formula & space group & system & theory & remark & E$_{surf}$ [J/m²] \\
\hline
(10$\bar{1}$4) Ag1 Au1 In1 O4 Sc1 surface & R3m, no. 160 & - & r2SCAN+rVV10 & - & 1.00 \\
W$_8$Ti$_8$Tl$_7$NaO$_{40}$F$_8$(010) surface & Cm & - & DFT (r2SCAN) & perhaps lowered by a distortion & 0.73 \\
Nb$_2$TaC$_3$(131) surface & C2/m & Nb2TaC3-terminated, with Nb2TaC3 beneath & DFT (r2SCAN) & - & 1.61 \\
Sr$_2$NiP$_2$O$_8$(010) surface & P2$_1$/c & Sr-terminated, with O beneath & r2SCAN+U & - & 0.66 \\
Ir2BiO6 & P-31m & (11-20) surface, 5.3 Å film & HISS & not the ground state; doubtful: it includes the strain energy of another functional's geometry & 1.12 \\
NiPt$_4$Fe$_4$(100) surface & I4/mmm & d$_{slab}$ = 4.0 Å & hybrid DFT (HSE06) & doubtful: it includes the strain energy of another functional's geometry & 2.11 \\
Zn$_6$Ag$_3$Au$_2$(001) surface & C2/m & d$_{slab}$ = 10.0 Å & r2SCAN+SOC & doubtful: it includes the strain energy of another functional's geometry & 0.92 \\
TaYN$_2$O(001) surface & Pnma & d$_{slab}$ = 11.0 Å & DFT (r2SCAN) & - & 1.77 \\
cristobalite-type BAsO$_4$(112) surface & I$\bar{4}$ & - & DFT (r2SCAN) & - & 0.78 \\
B2 AlCo(111) surface & - & - & DFT (r2SCAN) & - & 2.60 \\
Ca3AsN & Pnma & (010) surface & DFT (r2SCAN) & may be polar & 1.11 \\
BeMnCaP$_2$(104) surface & P4/nmm & - & DFT (r2SCAN) & may be polar & 0.70 \\